Q: What does LAK give for Pb2AlNbO6 (space group Fm-3m)?
A: The conventional cell volume (Z = 4) is 498.0 Å³ and the volume per atom is 12.45 Å³.

Task: estimate the MS-PBEl result for AuAgPd2 (space group P2/m).
Answer: unit cell volume 63.22 Å³, number of atoms in the cell 4 and volume per atom 15.81 Å³

Q: What does MACE-MPA-0 (machine-learned potential) give for Sr2Ag2Bi2Se3S3 (space group Pm)?
A: The volume of the unit cell is 324.6 Å³, the number of atoms in the cell is 12 and the volume per atom is 27.05 Å³.

Task: estimate the PET-OMat-S (machine-learned potential) result for Pb2Cs2BrCl5 (space group Cm).
Answer: volume of the unit cell 731.2 Å³, number of formula units Z 2 and volume per atom 36.56 Å³

Q: What does r2SCAN meta-GGA give for rock-salt LaSb (space group Fm-3m)?
A: The unit cell volume is 282.3 Å³ and the number of atoms in the cell is 8.

Q: What does PET-MAD-S 1.6 (machine-learned potential) give for Pb3HgSTe3 (space group R3m)?
A: The conventional cell volume (hexagonal axes) is 751.6 Å³ and the number of formula units Z is 3.

Task: estimate the DFT (PBEsol) result for SiSn (space group Ama2).
Answer: unit cell volume 430.2 Å³, number of formula units Z 8 and volume per atom 26.89 Å³

Task: estimate the PET-OMat-S (machine-learned potential) result for In3Y6PN2 (space group C2/m).
Answer: conventional cell volume 550.1 Å³ and number of atoms in the cell 24